DFT results

DFT (PBEsol) gives Ni3HgBiS2 (space group R-3m) a volume per atom of 16.5 Å^3/atom.

DFT (PBE) gives tetragonal Co2RuTa (space group P4/mmm, #123) a θ_D from elastic constants of 448.8 K.

Boltzmann equation in PET-MAD, on a structure that the potential relaxed and DFT didn't gives Zn2GaTaN4 (space group Pmn21) (temperature: 300) a fractional contribution of the wave-like channel to κ_ph at T = 300 K from the BTE using a machine-learning potential (MLP) of 0.0 %, a four-phonon scattering fraction for heat-carrying phonons at 300 K (BTE, MLIP) of 4 % and a phonon mean-free-path at a normalised accumulated thermal conductivity of 0.5 at 300 K (Peierls–Boltzmann equation, ML interatomic potential) of 286.6 nm.

r2SCAN+U predicts that monoclinic BrCl2V (space group C2/c, #15) has a crystal density of 3.29 g/cm^3 and an energy relative to the most stable decomposition products of 5 meV per atom.

PET-MAD gives cubic Al4Ni3Ru (space group Im-3m, #229) (temperature: 1200) an average linear CTE (300–1200 K, MD with a universal MLIP) of 13.4 ppm/°C and an axial CTE anisotropy α_max − α_min (300–1200 K, universal MLIP MD) of 0.0 ppm/°C.

PBEsol predicts that defective MoS2 monolayer with 2 extra C, 2 extra H and 2 missing S (model 659845) has a ΔE vs. initial structure of -0.31 eV.

DFT (r2SCAN) predicts that tetragonal O2Zr (space group P4/n, #85) has a crystal density of 6.23 g/cm^3, an energy relative to the most stable decomposition products of 48 meV per atom and an atomization energy per atom of 7.48 eV/atom. In the lab, O2Zr (monoclinic, P21/c) shows a cohesive energy of 7.63 eV per atom (atomization enthalpy at 298 K, thermochemical cycle). In the lab, O2Zr (phase not stated) shows a density of 5.7 g/cm³ (298 K).

DFT (r2SCAN) gives tetragonal CaIr2Zn2 (space group P4/nmm, #129) a crystal density of 10.50 g/cm^3, an atomization energy per atom of 4.10 eV/atom and a density of states at the Fermi level of 0.65 per eV per atom.